When PrEr3S6 (P21/m) (temperature: 600 K) is calculated with r2SCAN meta-GGA, the lattice thermal conductivity is 1.8 W/(m K), the isotopically pure lattice thermal conductivity is 1.8 W/(m K), the lattice thermal conductivity in 100 nm grains is 1.4 W/(m K), the lattice thermal diffusivity is 1.1 mm²/s, the isochoric heat capacity is 1.74 MJ/(m³ K) and the heat capacity weighted anharmonic linewidth percent of frequency is 3.6. When substitutional Hf on the La site (site 1 of 2) in LaAlGe (P63/mmc) (1/12 substitution) is calculated with GGA-PBEsol, the density of states within about 0.4 eV of the Fermi level is 0.394 states/eV per atom.